Simulation summary

Task: estimate the r2SCAN meta-GGA result for AgMnSnSe4 (Imma).
Answer: DOS(E_F) (with SOC) 0.32 per eV per atom

Task: estimate the r2SCAN meta-GGA result for PtCoZrMg (No. 216).
Answer: DOS(E_F) (with SOC) 0.34 per eV per atom and atomisation energy per atom including spin-orbit effects 4.92 eV atom⁻¹

Q: What does r2SCAN meta-GGA give for LaCu4Au8 (I4/mmm)?
A: The DOS(E_F) (with SOC) is 0.30 per eV per atom.

Q: What does r2SCAN meta-GGA give for Al9Ir2 (No. 14)?
A: The DOS(E_F) (with SOC) is 0.21 per eV per atom and the atomisation energy per atom including spin-orbit effects is 4.64 eV atom⁻¹.

Q: What does r2SCAN meta-GGA give for PtNiY (No. 74)?
A: The DOS(E_F) (with SOC) is 0.44 per eV per atom and the atomisation energy per atom including spin-orbit effects is 5.45 eV atom⁻¹.

Q: What does r2SCAN meta-GGA give for SnTaRu2 (No. 139)?
A: The DOS(E_F) (with SOC) is 0.34 per eV per atom.

Q: What does r2SCAN meta-GGA give for NpP (Fm-3m)?
A: The DOS(E_F) (with SOC) is 0.52 per eV per atom.

Task: estimate the r2SCAN meta-GGA result for AlNbPt2 (No. 194).
Answer: DOS(E_F) (with SOC) 0.41 per eV per atom and atomisation energy per atom including spin-orbit effects 5.91 eV atom⁻¹